At the r²SCAN level, tetragonal Cu1 Ni3 O4 in I4/mmm, #139 shows a unit cell volume (Z = 2) of 145.4 Å³.

At the GGA-PBEsol level, tetragonal Al1 Fe5 Si4 in P4/mmm, #123 shows a unit cell volume of 103.9 Å³ and a number of atoms in the cell of 10.

At the MACE-MPA-0+D3(BJ) (machine-learned potential) level, hexagonal Ag1 La1 O2 in P6_3/mmc, #194 shows a unit cell volume of 156.8 Å³ and a number of formula units Z of 2.

At the MACE-MPA-0 (machine-learned potential) level, cubic Au1 Mg1 Pt1 Ti1 in F-43m, #216 shows a volume of the unit cell of 265.9 Å³ and a number of atoms in the cell of 16.

At the optB88-vdW level, TaPd2 in Immm shows a conventional cell volume (Z = 2) of 95.48 Å³.

According to HSE, NaSr7Ag8(AsO4)8 in Cm has a cell volume of 1688 Å³ and a number of formula units Z of 2.

At the r²SCAN level, orthorhombic Ge2 Si2 W1 Zr1 in Amm2, #38 shows a volume of the conventional unit cell (Z = 4) of 375.4 Å³.

At the HSE level, tetragonal In2 La5 Lu1 N2 in I4/mmm, #139 shows a unit-cell volume (Z = 2) of 520.0 Å³.

According to LAK, rock-salt TaC in Fm-3m has a conventional cell volume (Z = 4) of 90.16 Å³.

At the r²SCAN level, rhombohedral As1 Cs4 P1 Zn1 in R3m, #160 shows a conventional cell volume (hexagonal axes) of 935.7 Å³ and a number of atoms in the cell of 21.

According to r²SCAN, MgZr in P-6m2 has a conventional cell volume (2 atoms) of 44.60 Å³.

At the HSE level, tetragonal Ag1 Al3 Ti4 in I4/mmm, #139 shows a volume of the unit cell of 259.5 Å³ and a number of formula units Z of 2.